Simulation summary

compound, symmetry, method, CIELAB lightness L*, redness (a*), yellowness (b*), C* (CIELAB color)
BaGaPt₂, "R3̄m, No. 166", r2SCAN, 76, -2, 8, 8
Mg₂Zn₄Zr, "Immm, No. 71", r2SCAN, 81, 3, -1, 3
BCaRu₂Zn₂, "P4/mmm, No. 123", r2SCAN, 70, -3, -3, 5
Zr2CuAs4, P-4m2, r2SCAN, 78, 0.00, 5, 5
Co₂NiRh₅, "I4/mmm, No. 139", r2SCAN, 89, 0.00, 2, 2
AlBaGa, "P4/nmm, No. 129", r2SCAN, 79, 0.00, 2, 2
Sb₂ScY, "R3̄m, No. 166", r2SCAN+rVV10, 71, 1, 1, 1
In₆LaSr, "Pmm2, No. 25", r2SCAN, 84, -1, 1, 1
Nb2PdSn, P21/m, r2SCAN, 81, 1, 3, 3
Ni₂SbSe₃, "R3̄m, No. 166", r2SCAN+rVV10, 81, 0.00, 2, 2
rhombohedral C₆Ca, -, r2SCAN, 85, 3, 5, 6
Cd₃Ho, "Cmcm, No. 63", r2SCAN, 81, 1, 5, 5
Sr2Cu4As3P, P-4m2, r2SCAN, 60, 9, -11, 14
Na₂RhSr₆, "Fm3̄m, No. 225", r2SCAN, 81, 2, 14, 14
CaRu2Ge2, I4/mmm, r2SCAN, 72, 1, 4, 4
Al₄LaTa₂, "I4/mmm, No. 139", r2SCAN, 76, 1, -7, 7